Calculated properties

| Crystal | Space group | Method | Remark | r2SCAN+U Boltzmann-transport phonon thermal conductivity anisotropy factor (highest/lowest direction) at room temperature | r2SCAN+U BTE phonon thermal conductivity κ<sub>ph</sub> in the direction of poorest heat conduction at room temperature [W/m·K] | κ<sub>l</sub>,avg (300 K, phonon BTE, r2SCAN+U) [W/m·K] |
|---|---|---|---|---|---|---|
| triclinic CaO<sub>12</sub>Ta<sub>4</sub>V | P1 | Boltzmann equation in r²SCAN+U | without scattering by spins | 1.58 | 2.83 | 3.67 |